First-principles data

PBE+rVV10L gives LaGa2 (P6/mmm) a unit-cell volume (3 atoms) of 71.37 Å³.
PBEsol gives Sc₂In₂AlN₅ (R3̄m) a unit-cell volume (hexagonal axes) of 335.2 Å³, a number of formula units Z of 3 and a volume per atom of 11.17 Å³.
r2SCANh gives Ag₁₆Zn₈TiSi₇Se₃₂ (I4̄) a volume of the conventional unit cell of 3103 Å³ and a number of formula units Z of 2.
HSE06 predicts that Ni₈AuPdSn₂ (P3m1) has a volume of the conventional unit cell of 154.9 Å³, a number of formula units Z of 1 and a volume per atom of 12.91 Å³.
r2SCAN predicts that AgGaSe₂ (Pmn2₁) has a volume of the unit cell (Z = 2) of 202.0 Å³.
r2SCAN gives RuAs2O6 (P-31m) a cell volume V of 89.01 Å³, a number of formula units Z of 1 and a volume per atom of 9.890 Å³.
PET-OMat-S (machine-learned potential) gives SrS₂ (C2/c) a cell volume of 314.3 Å³ and a number of formula units Z of 4.
r2SCAN+rVV10 gives cubic GeSe a volume of the conventional unit cell (Z = 4) of 175.6 Å³.
r2SCAN predicts that RbKBa₂Sb₂ (P6̄m2) has a cell volume V (12 atoms) of 478.3 Å³.
r2SCAN predicts that HfCo₆Pd₈ (P3̄) has a volume of the unit cell (Z = 2) of 410.1 Å³ and a volume per atom of 13.67 Å³.
r2SCAN gives Hf₃Au₄Si₂ (P6̄2m) a cell volume V of 159.5 Å³, a number of formula units Z of 1 and a volume per atom of 17.72 Å³.
r2SCAN+rVV10 gives AgNi₂Sn (P4/mmm) a volume of the conventional unit cell (Z = 1) of 56.83 Å³.